With DFT-r2SCAN, we obtain for InAu₄ in P2₁/c a main component Vzz of the EFG tensor at In of 26.7 ×10²¹ V/m², an electric field gradient asymmetry η at the indium nucleus of 0.09, a modulus of the indium nuclear quadrupole coupling e²Qq/h of 499 MHz and an In NQR frequency ν_NQR (highest line) of 83.1 MHz. Calculations on BeCaAsF in P4/nmm with DFT-r2SCAN yield a main component Vzz of the EFG tensor at Ca of 0.60 ×10²¹ V/m², an electric field gradient asymmetry η at the calcium nucleus of 0.00, a modulus of the calcium nuclear quadrupole coupling e²Qq/h of 0.596 MHz, a Ca NQR frequency ν_NQR (highest line) of 0.128 MHz, a main component Vzz of the EFG tensor at Be of -0.019 ×10²¹ V/m² and an electric field gradient asymmetry η at the beryllium nucleus of 0.00. Calculations on Ca2Ni3N2 in Cmce with DFT-r2SCAN yield a main component Vzz of the EFG tensor at Ca of -3.72 ×10²¹ V/m², an electric field gradient asymmetry η at the calcium nucleus of 0.99, a modulus of the calcium nuclear quadrupole coupling e²Qq/h of 3.67 MHz, a Ca NQR frequency ν_NQR (highest line) of 0.704 MHz, a main component Vzz of the EFG tensor at N of 1.49 ×10²¹ V/m² and an electric field gradient asymmetry η at the nitrogen nucleus of 0.72. Calculations on Pt₃Y₂La₂ in I2₁3 with DFT-r2SCAN yield a main component Vzz of the EFG tensor at La of -6.81 ×10²¹ V/m², an electric field gradient asymmetry η at the lanthanum nucleus of 0.00, a modulus of the lanthanum nuclear quadrupole coupling e²Qq/h of 33.9 MHz, a La NQR frequency ν_NQR (highest line) of 7.27 MHz, a main component Vzz of the EFG tensor at Y of -0.45 ×10²¹ V/m² and an electric field gradient asymmetry η at the yttrium nucleus of 0.00. Calculations on Pb2ScUS6 in P21/c with DFT-r2SCAN yield a main component Vzz of the EFG tensor at Pb of 10.0 ×10²¹ V/m², an electric field gradient asymmetry η at the lead nucleus of 0.93, a main component Vzz of the EFG tensor at Sc of 0.44 ×10²¹ V/m², an electric field gradient asymmetry η at the scandium nucleus of 0.46, a modulus of the scandium nuclear quadrupole coupling e²Qq/h of 2.33 MHz and a Sc NQR frequency ν_NQR (highest line) of 0.489 MHz. Calculations on Li2CeSc2Se6 in C2/m with DFT-r2SCAN yield a main component Vzz of the EFG tensor at Li of 0.014 ×10²¹ V/m², an electric field gradient asymmetry η at the lithium nucleus of 0.12, a modulus of the lithium nuclear quadrupole coupling e²Qq/h of 0.014 MHz, a Li NQR frequency ν_NQR (highest line) of 0.007 MHz, a main component Vzz of the EFG tensor at Ce of 5.25 ×10²¹ V/m² and an electric field gradient asymmetry η at the cerium nucleus of 0.47. With DFT-r2SCAN, we obtain for NpBa₂TlO₆ in C2/m a main component Vzz of the EFG tensor at Tl of -9.98 ×10²¹ V/m², an electric field gradient asymmetry η at the thallium nucleus of 0.68, a main component Vzz of the EFG tensor at Ba of -9.83 ×10²¹ V/m², an electric field gradient asymmetry η at the barium nucleus of 0.84, a modulus of the barium nuclear quadrupole coupling e²Qq/h of 56.1 MHz and a Ba NQR frequency ν_NQR (highest line) of 31.1 MHz. With DFT-r2SCAN, we obtain for ZrHf₂B₆ in P6/mmm a main component Vzz of the EFG tensor at Hf of 10.5 ×10²¹ V/m², an electric field gradient asymmetry η at the hafnium nucleus of 0.00, a modulus of the hafnium nuclear quadrupole coupling e²Qq/h of 854 MHz, a Hf NQR frequency ν_NQR (highest line) of 183 MHz, a main component Vzz of the EFG tensor at Zr of 4.31 ×10²¹ V/m² and an electric field gradient asymmetry η at the zirconium nucleus of 0.00. With DFT-r2SCAN, we obtain for SnZn₃Y₂ in Pmm2 a main component Vzz of the EFG tensor at Sn of 9.84 ×10²¹ V/m² and an electric field gradient asymmetry η at the tin nucleus of 0.04. Calculations on Ga₃PdCa in I4mm with DFT-r2SCAN yield a main component Vzz of the EFG tensor at Ca of 1.92 ×10²¹ V/m², an electric field gradient asymmetry η at the calcium nucleus of 0.00, a modulus of the calcium nuclear quadrupole coupling e²Qq/h of 1.89 MHz, a Ca NQR frequency ν_NQR (highest line) of 0.406 MHz, a main component Vzz of the EFG tensor at Pd of -2.66 ×10²¹ V/m² and an electric field gradient asymmetry η at the palladium nucleus of 0.00. Calculations on C₈H₁₂Br₄Se in P1̄ with r2SCAN+rVV10 yield a main component Vzz of the EFG tensor at Se of -23.4 ×10²¹ V/m² and an electric field gradient asymmetry η at the selenium nucleus of 0.10. With DFT-r2SCAN, we obtain for RaBe2N2 in I4/mcm a main component Vzz of the EFG tensor at Ra of -51.2 ×10²¹ V/m², an electric field gradient asymmetry η at the radium nucleus of 0.00, a main component Vzz of the EFG tensor at Be of 1.26 ×10²¹ V/m², an electric field gradient asymmetry η at the beryllium nucleus of 0.10, a modulus of the beryllium nuclear quadrupole coupling e²Qq/h of 1.62 MHz and a Be NQR frequency ν_NQR (highest line) of 0.810 MHz. With DFT-r2SCAN, we obtain for Mn2FeAlC in P4/mmm a main component Vzz of the EFG tensor at Mn of -9.70 ×10²¹ V/m², an electric field gradient asymmetry η at the manganese nucleus of 0.06, a modulus of the manganese nuclear quadrupole coupling e²Qq/h of 77.4 MHz, a Mn NQR frequency ν_NQR (highest line) of 23.2 MHz, a main component Vzz of the EFG tensor at Fe of -7.61 ×10²¹ V/m² and an electric field gradient asymmetry η at the iron nucleus of 0.13. With DFT-r2SCAN, we obtain for Al₂Co₉V in P4/mmm a main component Vzz of the EFG tensor at V of 0.19 ×10²¹ V/m², an electric field gradient asymmetry η at the vanadium nucleus of 0.00, a modulus of the vanadium nuclear quadrupole coupling e²Qq/h of 0.244 MHz, a V NQR frequency ν_NQR (highest line) of 0.052 MHz and a main component Vzz of the EFG tensor at Al of -0.03 ×10²¹ V/m². With DFT-r2SCAN, we obtain for ZnRh₃Sr₂ in R3̄m a main component Vzz of the EFG tensor at Zn of -7.66 ×10²¹ V/m², an electric field gradient asymmetry η at the zinc nucleus of 0.00, a modulus of the zinc nuclear quadrupole coupling e²Qq/h of 22.6 MHz and a Zn NQR frequency ν_NQR (highest line) of 6.78 MHz. With r2SCAN+U, we obtain for CuSrAs₂O₇ in P2₁/c a main component Vzz of the EFG tensor at Sr of 3.39 ×10²¹ V/m², an electric field gradient asymmetry η at the strontium nucleus of 0.88, a modulus of the strontium nuclear quadrupole coupling e²Qq/h of 25.0 MHz, a Sr NQR frequency ν_NQR (highest line) of 3.90 MHz, a main component Vzz of the EFG tensor at Cu of -17.4 ×10²¹ V/m² and an electric field gradient asymmetry η at the copper nucleus of 0.11. Calculations on KNa2BaFeTi3Si4O18 in P1 with r2SCAN+U yield a main component Vzz of the EFG tensor at K of 1.26 ×10²¹ V/m², an electric field gradient asymmetry η at the potassium nucleus of 0.99, a modulus of the potassium nuclear quadrupole coupling e²Qq/h of 1.84 MHz, a K NQR frequency ν_NQR (highest line) of 1.06 MHz, a main component Vzz of the EFG tensor at Ba of -5.60 ×10²¹ V/m² and an electric field gradient asymmetry η at the barium nucleus of 0.61. Calculations on Ag₂PtSr₈ in C2/m with DFT-r2SCAN yield a main component Vzz of the EFG tensor at Ag of -4.56 ×10²¹ V/m² and an electric field gradient asymmetry η at the silver nucleus of 0.28. With r2SCAN+rVV10, we obtain for CuAg₂SbSe₄ in I4̄2m a main component Vzz of the EFG tensor at Ag of -5.12 ×10²¹ V/m², an electric field gradient asymmetry η at the silver nucleus of 0.00, a main component Vzz of the EFG tensor at Cu of 3.05 ×10²¹ V/m², an electric field gradient asymmetry η at the copper nucleus of 0.00, a modulus of the copper nuclear quadrupole coupling e²Qq/h of 16.2 MHz and a Cu NQR frequency ν_NQR (highest line) of 8.12 MHz. With DFT-r2SCAN, we obtain for Ir₃ZrSc₂ in P4/mmm a main component Vzz of the EFG tensor at Sc of -1.02 ×10²¹ V/m², an electric field gradient asymmetry η at the scandium nucleus of 0.00, a modulus of the scandium nuclear quadrupole coupling e²Qq/h of 5.44 MHz, a Sc NQR frequency ν_NQR (highest line) of 1.17 MHz, a main component Vzz of the EFG tensor at Zr of -1.98 ×10²¹ V/m² and an electric field gradient asymmetry η at the zirconium nucleus of 0.00. Calculations on Cd₃PtO₈B₂ in C2/m with DFT-r2SCAN yield a main component Vzz of the EFG tensor at B of 2.58 ×10²¹ V/m², an electric field gradient asymmetry η at the boron nucleus of 0.52, a modulus of the boron nuclear quadrupole coupling e²Qq/h of 2.53 MHz and a B NQR frequency ν_NQR (highest line) of 1.32 MHz. Calculations on Pd₇AsP₂ in I4/mmm with DFT-r2SCAN yield a main component Vzz of the EFG tensor at As of 6.15 ×10²¹ V/m², an electric field gradient asymmetry η at the arsenic nucleus of 0.00, a modulus of the arsenic nuclear quadrupole coupling e²Qq/h of 46.2 MHz, an As NQR frequency ν_NQR (highest line) of 23.1 MHz, a main component Vzz of the EFG tensor at P of 0.08 ×10²¹ V/m² and an electric field gradient asymmetry η at the phosphorus nucleus of 0.00. With DFT-r2SCAN, we obtain for Al₂C in P3̄m1 a main component Vzz of the EFG tensor at Al of -0.48 ×10²¹ V/m², an electric field gradient asymmetry η at the aluminum nucleus of 0.00, a modulus of the aluminum nuclear quadrupole coupling e²Qq/h of 1.69 MHz, an Al NQR frequency ν_NQR (highest line) of 0.506 MHz, a main component Vzz of the EFG tensor at C of 1.51 ×10²¹ V/m² and an electric field gradient asymmetry η at the carbon nucleus of 0.00. With r2SCAN+U, we obtain for VTiMg₁₄O₁₆ in Pmmm a main component Vzz of the EFG tensor at Ti of -5.68 ×10²¹ V/m², an electric field gradient asymmetry η at the titanium nucleus of 0.11, a modulus of the titanium nuclear quadrupole coupling e²Qq/h of 33.9 MHz, a Ti NQR frequency ν_NQR (highest line) of 7.26 MHz, a main component Vzz of the EFG tensor at V of 1.07 ×10²¹ V/m² and an electric field gradient asymmetry η at the vanadium nucleus of 0.60.